DFT results

We ran r²SCAN on In3PAs2 (space group P3m1) and found that its lowest Γ-point phonon frequency excluding acoustic modes (imaginary reported as negative) is 41.53 cm⁻¹.
We ran GGA-PBEsol on Al3PAs2 (space group Imm2) (+1.5% biaxial strain in the (001) plane) and found that its lowest Γ-point phonon frequency excluding acoustic modes (imaginary reported as negative) is 94.46 cm⁻¹, its mean κ_lat (T = 300 K) is 42.93 W/m·K and its κl,avg (300 K, no isotope scattering) is 42.93 W/m·K.
We ran r²SCAN on IrLuF6 (space group R-3) and found that its lowest Γ-point phonon frequency excluding acoustic modes (imaginary reported as negative) is 117.7 cm⁻¹.
When SnBeLi2S4 (space group I-4) (on the lattice of Li2BeSnSe4) is calculated with GGA-PBEsol, the lowest Γ-point phonon frequency excluding acoustic modes (imaginary reported as negative) is 123.3 cm⁻¹, the ε∞ (isotropic average) is 5.036, the long-wavelength index of refraction (isotropic average) is 2.244 and the optical birefringence (extraordinary minus ordinary) is 0.134.
When LaEu4Ba (space group P4/mmm) is calculated with HSE06, the lowest Γ-point phonon frequency excluding acoustic modes (imaginary reported as negative) is 25.17 cm⁻¹.
We ran r²SCAN on SnIn2AgAu2 (space group P-4m2) and found that its lowest Γ-point phonon frequency excluding acoustic modes (imaginary reported as negative) is 38.38 cm⁻¹.
When SnCuAg (space group I4mm) is calculated with PET-OMAD-S (machine-learned potential), the lowest Γ-point phonon frequency excluding acoustic modes (imaginary reported as negative) is 92.85 cm⁻¹.
We ran LDA on HgCd3STe3 (space group P3m1) and found that its lowest Γ-point phonon frequency excluding acoustic modes (imaginary reported as negative) is 20.15 cm⁻¹.